ZrI₂Br (Ama2); r2SCAN+rVV10; volume of the conventional unit cell (16 atoms) 576.6 Å³; volume per atom 36.04 Å³
hcp elemental terbium; optB88-vdW; volume of the conventional unit cell 62.46 Å³; number of atoms in the cell 2
LiAlCl4 (P-4m2); PBE+D3(BJ); unit cell volume (Z = 1) 117.8 Å³
TiCo₃B₂ (P6/mmm); PET-OMat-S (machine-learned potential); cell volume 58.62 Å³; number of formula units Z 1
Mg₂CrWO₆ (P1); r2SCAN+U; conventional cell volume (10 atoms) 103.5 Å³
NiIn₃ (Pm-3m); PET-OMat-S (machine-learned potential); volume of the unit cell 83.67 Å³; number of atoms in the cell 4
SrAgZn (P-62m); r2SCAN meta-GGA; conventional cell volume (Z = 3) 222.1 Å³
Ti₆O (P-31m); DFT (PBEsol); unit-cell volume 103.7 Å³; number of formula units Z 1
BaSrOsRhO6 (R3); MACE-MPA-0 (machine-learned potential); unit cell volume (hexagonal axes) 401.8 Å³; number of formula units Z 3
KAu₃S₂ (R-3m); HSEsol; cell volume (hexagonal axes, Z = 3) 534.1 Å³
Li₂MgIrGe (R3m); r2SCAN meta-GGA; unit cell volume (hexagonal axes) 218.7 Å³; number of formula units Z 3
ZrPt₂SSe₅ (P3m1); r2SCAN+D3(BJ); cell volume 197.0 Å³; number of formula units Z 1